Formula & Space group & Theory & Electronic specific heat coefficient [mJ/(mol K²)] \\
\hline
RuAl$_3$ intermetallic & #15 & PBEsol+DMFT & 9.044 \\